Within r²SCAN, PtSn2 is found to have a relative volume change upon formation from the pure elements of -3.36 %, a formation energy of -151.17 kJ/mol and an energy with respect to the most stable combination of other phases of -6.78 kJ/mol.
Within PBEsol, Rb4H3Cl (Pm-3m) is found to have a mean high-frequency relative permittivity of 2.747, a directionally averaged linear coefficient of thermal expansion (CTE) at 300 K of 39.09 ppm/°C, a Grüneisen constant γ at 300 K of 1.364, a molar heat capacity at constant pressure and 300 K of 181.68 J/(mol K), an entropy at 298.15 K of 299.36 J/(mol K) and a directionally averaged long-wavelength refractive index of 1.657.
Within r²SCAN, VMoAl (P3m1) is found to have a cohesive energy E_c of 4.89 eV atom⁻¹, a total density of states (TDOS) at E_F of 0.37 per eV per atom, a bare Sommerfeld coefficient of 2.58 mJ/(mol K²) and a ρ of 6.59 g/cm^3.
SrCo4O8 (C2/m) was studied in r2SCAN+U, where its C_V at 50 K equals 23 J/(mol K), its C_V at 100 K equals 64 J/(mol K), its C_V at 200 K equals 160 J/(mol K), its C_V at 298 K equals 225 J/(mol K), its C_V at 600 K equals 294 J/(mol K) and its C_V at 1000 K equals 312 J/(mol K).
Within r²SCAN, Ta2Co2Au (P4/mbm) is found to have a convex hull distance ΔE_hull of 31 meV per atom, a cohesive energy E_c of 5.89 eV atom⁻¹, a total density of states (TDOS) at E_F of 0.59 per eV per atom, a bare Sommerfeld coefficient of 6.95 mJ/(mol K²), a ρ of 15.38 g/cm^3 and a spin-orbit-corrected formation energy per atom of -0.154 eV atom⁻¹.
Within r²SCAN, Ag6GeO4(SO4) (I41/amd) is found to have a C_V at 50 K of 117 J/(mol K), a C_V at 100 K of 194 J/(mol K), a C_V at 200 K of 270 J/(mol K), a C_V at 298 K of 314 J/(mol K), a C_V at 600 K of 368 J/(mol K) and a C_V at 1000 K of 387 J/(mol K).
Within r²SCAN, Be2SnSiAs4 (I-4) is found to have a C_V at 50 K of 39.2 J/(mol K), a C_V at 100 K of 88.0 J/(mol K), a C_V at 200 K of 144.0 J/(mol K), a C_V at 298 K of 168.8 J/(mol K), a C_V at 600 K of 191.2 J/(mol K) and a C_V at 1000 K of 196.0 J/(mol K).
a-Ge–As–Se (34 at.% Ge, 29 at.% As and 37 at.% Se) was studied in r2SCAN+rVV10 (remark: a learned potential made the glass), where its vibrational entropy (300 K) equals 4.64 k_B per atom and its phonon zero-point energy equals 28.1 meV per atom.
CsW3Cl9 (P-3) was studied in r2SCAN+U+rVV10, where its C_V at 50 K equals 104 J/(mol K), its C_V at 100 K equals 195 J/(mol K), its C_V at 200 K equals 276 J/(mol K), its C_V at 298 K equals 300 J/(mol K), its C_V at 600 K equals 317 J/(mol K) and its C_V at 1000 K equals 322 J/(mol K).
Within r²SCAN, ScMgSn4 (I4/mcm) is found to have a convex hull distance ΔE_hull of 118 meV per atom, a cohesive energy E_c of 3.31 eV atom⁻¹, a total density of states (TDOS) at E_F of 0.54 per eV per atom, a bare Sommerfeld coefficient of 7.62 mJ/(mol K²), a ρ of 5.98 g/cm^3 and a spin-orbit-corrected formation energy per atom of -0.185 eV atom⁻¹.
Within r²SCAN, LaRuB4 (Pbam) is found to have a convex hull distance ΔE_hull of 95 meV per atom, a cohesive energy E_c of 6.35 eV atom⁻¹, a total density of states (TDOS) at E_F of 0.12 per eV per atom, a bare Sommerfeld coefficient of 1.68 mJ/(mol K²) and a ρ of 7.03 g/cm^3.
Within r²SCAN, Sr3Ir2Ga4 (C2/m) is found to have a convex hull distance ΔE_hull of 55 meV per atom, a cohesive energy E_c of 3.99 eV atom⁻¹, a total density of states (TDOS) at E_F of 0.54 per eV per atom, a bare Sommerfeld coefficient of 11.52 mJ/(mol K²), a ρ of 7.21 g/cm^3 and a spin-orbit-corrected formation energy per atom of -0.541 eV atom⁻¹.